Simulation summary

crystal; space group; functional; remark; result
CdHg3S5Zn; R3m; MACE-MPA-0 (machine-learned potential); without LO-TO splitting; highest-frequency Γ mode without LO–TO splitting 294 cm⁻¹
MoGaAs; Fdd2; r²SCAN; -; "density 8.53 g cm⁻³; formation energy with respect to competing phases 257 meV/atom; crystal binding energy relative to isolated atoms 3.87 eV/atom; density of states at the Fermi energy 0.11 per eV per atom"